With r²SCAN, we obtain for cubic Sc-Ir-Ga compound Sc4Ir7Ga6 (Im-3m) an ε′(633 nm) of 11 and an imaginary permittivity ε″ at 633 nm of 12.
With r²SCAN, we obtain for tetragonal Cu-Au-Bi compound CuAu5Bi4 (I4) an ε′(633 nm) of -19 and an imaginary permittivity ε″ at 633 nm of 21.